tetragonal Fe-Ni-Ga-Al compound FeNi11Ga2Al2 (P4/mmm) by DFT-r2SCAN -> conventional cell volume 178.2 Å³, number of formula units Z 1
GaAlAs2 (Pmc21) by PET-OMat-S (machine-learned potential) -> cell volume V 189.3 Å³, number of atoms in the cell 8, volume per atom 23.67 Å³
monoclinic Yb-Cu-Ga compound YbCuGa3 (C2/m) by DFT-PBE -> unit cell volume 370.0 Å³, number of atoms in the cell 20
cubic Sc-Au-Zn compound ScAu2Zn (Fm-3m) by r²SCAN+D3(BJ)-ATM -> cell volume V 275.1 Å³, number of formula units Z 4
monoclinic GaScInB2N5 (Cm) by DFT-r2SCAN -> unit cell volume 200.4 Å³, number of formula units Z 2
tetragonal Sc-Ti-Pd compound Sc2TiPd (P4/mmm) by DFT-PBEsol -> conventional cell volume (4 atoms) 74.12 Å³
monoclinic barium aluminum selenide (BaAl4Se7) (Pc) by r²SCAN+rVV10 -> unit-cell volume 628.1 Å³, number of atoms in the cell 24
monoclinic ordered PbS0.5Te0.5 (C2/m) by DFT-HSE06 -> unit cell volume (8 atoms) 242.5 Å³
tetragonal Lu2Sr3O5Te (P4/mmm) by SevenNet-l3i5 (machine-learned potential) -> conventional cell volume 210.6 Å³, number of atoms in the cell 11
rhombohedral V-W-Mo compound V2WMo2 (R-3m) by PET-OMat-S (machine-learned potential) -> volume of the conventional unit cell (hexagonal axes, 15 atoms) 222.9 Å³
triclinic HZn2PO5 (P-1) by DFT (LDA) -> volume of the unit cell 185.0 Å³, number of formula units Z 2
β-Y2Si2O7 (C2/m) by DFT (LDA) -> volume of the unit cell 277.4 Å³, number of atoms in the cell 22, volume per atom 12.61 Å³
MgCd2Te3 (Cc) by DFT (LDA) -> conventional cell volume 801.8 Å³, number of atoms in the cell 24
tetragonal iron tungsten oxide (Fe2WO6) (P4_2/mnm) by r²SCAN+U -> unit-cell volume (18 atoms) 193.1 Å³
rhombohedral magnesium hafnium arsenide (MgHfAs2) (R-3m) by DFT-PBEsol -> conventional cell volume (hexagonal axes) 240.7 Å³, number of formula units Z 3
orthorhombic CdLi2GeS4 (Pmn2_1) by DFT-PBEsol -> cell volume 334.6 Å³, number of atoms in the cell 16, volume per atom 20.91 Å³
cubic Y-Ti-Ir-Zn compound YTiIrZn (F-43m) by LAK -> volume of the conventional unit cell 299.1 Å³, number of atoms in the cell 16
reidite (ZrSiO4) (I4_1/a) by DFT-PBE -> volume of the conventional unit cell 241.6 Å³, number of atoms in the cell 24
cubic potassium magnesium nickel fluoride (K2MgNiF6) (Fm-3m) by r²SCAN+U -> unit-cell volume 510.0 Å³, number of atoms in the cell 40
Sr3FeTiO7 (I4mm) by r²SCAN+U -> unit cell volume 305.0 Å³, number of formula units Z 2, volume per atom 12.71 Å³
orthorhombic Al2PtOs3ZrHfBa (Pmmn) by DFT-r2SCAN -> volume of the conventional unit cell (Z = 2) 355.1 Å³
hexagonal zirconium iron ruthenium boride (ZrFeRu2B4) (P-6m2) by DFT-r2SCAN -> volume of the conventional unit cell 86.16 Å³, number of atoms in the cell 8
Ba2LaNbSe6 (C2/m) by DFT-PBE -> cell volume V 625.2 Å³, number of atoms in the cell 20, volume per atom 31.26 Å³
monoclinic magnesium arsenide (Mg3As2) (C2/m) by DFT-r2SCAN -> conventional cell volume (30 atoms) 652.1 Å³, volume per atom 21.74 Å³
tetragonal calcium aluminum zirconium oxide (CaAl2ZrO6) (P4/mmm) by DFT-PBEsol -> unit cell volume 97.20 Å³, number of atoms in the cell 10, volume per atom 9.720 Å³
orthorhombic Li2NaPO4 (Pmn2_1) by DFT-r2SCAN -> unit cell volume (Z = 2) 167.2 Å³
cubic V-Ni-Ga compound VNi2Ga (Fm-3m) by DFT-r2SCAN -> unit cell volume 189.2 Å³, number of formula units Z 4, volume per atom 11.83 Å³
monoclinic sodium technetium arsenide (NaTc3As2) (C2/m) by DFT-r2SCAN -> unit cell volume (Z = 4) 435.1 Å³
weberite-type La3TaO7 (Cmcm) by B3LYP -> cell volume 681.1 Å³, number of formula units Z 4
Cu5Ni7 (P3m1) by DFT-PBEsol -> volume of the conventional unit cell (12 atoms) 129.1 Å³
hexagonal Fe-Al compound Fe3Al (P6_3/mmc) by DFT-r2SCAN -> conventional cell volume 97.88 Å³, number of atoms in the cell 8, volume per atom 12.24 Å³
tetragonal Hf2N2S (I4/mmm) by PET-OMAD-S (machine-learned potential) -> unit cell volume (Z = 2) 196.2 Å³